monoclinic In6Se7 [P2_1/m, no. 11], point defect N_Se, site 2e at 0.16 0.25 0.49, in the growth that favours it most; r²SCAN+rVV10 with HSE06 band edges; formation energy for E_F in the middle of the band gap 2.61 eV